Sc2FeZn3 [R-3m] by DFT-r2SCAN → states at the Fermi level 0.63 per eV per atom
Au2Ca3Sb2 [C2/m] by r²SCAN+rVV10 → states at the Fermi level 0.32 per eV per atom